[r²SCAN] CsSi(P2O7)F in P21 (remark: signs depend on the cell's orientation): piezoelectric stress coefficient (e14) = -0.01 C/m², piezoelectric stress coefficient (e16) = -0.14 C/m², piezoelectric stress coefficient (e21) = -0.25 C/m², piezoelectric stress coefficient (e22) = -0.07 C/m², piezoelectric stress coefficient (e23) = -0.21 C/m², piezoelectric stress coefficient (e25) = -0.01 C/m²
[r²SCAN] L10 FePd in P4/mmm, dilute Si solute (remark: it replaces Fe; with a chemical potential of -0.02 eV for the replaced atom): heat of solution from its element = -1.02 eV
[r²SCAN] ScSn in Cmcm, #63: colour CIELAB (L*) = 71, colour CIELAB (a*) = 5, colour CIELAB (b*) = -4, colour CIELAB (C*) = 6
[r²SCAN] Li8SrPb3Ge4S16 in I-4m2: volume = 21.0 Å³ per atom
[r2SCAN+rVV10] Ba2Ta2S7 in C2/m, #12: calculated least direct gap = 2.28 eV, calculated band gap with spin-orbit coupling = 2.13 eV
[r²SCAN] Nb5Ru6Zn in Cmmm, #65: reflectance (450 nm) = 60 %, reflectance (550 nm) = 58 %, reflectance (633 nm) = 57 %, reflectance (650 nm) = 57 %
[r2SCAN+SOC] half-Heusler ErPtSb (remark: The undoped crystal's own electrons and holes change the coefficient by 10 μV/K or more up to 10¹⁸ per cm³ at 300 K, up to 10¹⁹ at 600 K and up to 10¹⁹ at 900 K, and the second set's often at heavier doping and lower temperature too. Those values hang on the gap, and on giving electrons and holes the same relaxation time. In the DFT code and without spin-orbit coupling, HSE06 gives these bands a gap of 0.67 eV): undoped conductivity over relaxation time (300 K) = 0.074 ×10¹⁸ per Ω m s, undoped conductivity over relaxation time (600 K) = 0.42 ×10¹⁸ per Ω m s, undoped conductivity over relaxation time (900 K) = 1.3 ×10¹⁸ per Ω m s
[r²SCAN] FrGa3 in I-4m2, #119: formation energy = -0.17 eV per atom
[r2SCAN with HSE06 band edges] CsRb2CdH5 in I4/mcm, #140, Ba dopant on a Cs site (Ba_Cs), in equilibrium with the phases into which the crystal would decompose: formation energy with Fermi level in mid gap = 0.30 eV
[derived from Eliashberg theory (on r2SCAN's linear response, with PBEsol's spin-orbit correction)] TiTa3B8 in P6/mmm, #191: thermodynamic critical field at 0 K = 32 mT
[r2SCAN+rVV10 and r2SCAN] Ba5P2O2 in Ima2, #46: electron Frohlich coupling = 1.46, electron polaron binding = 46 meV, electron polaron mass = 0.49 m_e, mean longitudinal polar phonon = 31 meV
[r²SCAN] VCrSi4 in C2/m, #12: unscreened plasma energy of free electrons = 3.35 eV, least unscreened plasma energy over polarisations = 2.43 eV, lowest plasmon = 21.41 eV, sunlight absorbed by an opaque piece = 55 %, daylight through a 10 nm film = 27 %, width of hyperbolic range = 0.00 eV
[MACE-MPA-0 (machine-learned potential)] W2Co8NiGa in P3m1, #156: volume = 11.8 Å³ per atom
[HSE] YPt3O6 in Cmmm: calculated band gap = 0.00 eV
[r²SCAN] Sc8C3NS3 in R-3m, #166: resistivity times mean free path along worst axis = 40.2 ×10⁻¹⁶ Ω m²
[r2SCAN+rVV10] YAuSb in P3m1, #156: calculated band gap = 0.00 eV